DFT results

BeSiAsP [#9], Al atom occupying a Be lattice site (AlBe)
functional: HSE06
donor level (0/1+) above E_v: 1.67 eV
donor level (0/1+) below E_c: 0.04 eV

γ-TeO2 [#19], Nb atom occupying a Te lattice site (NbTe)
functional: HSE06
transition level (1−/1+) above E_v: 2.57 eV
transition level (1−/1+) below E_c: 1.67 eV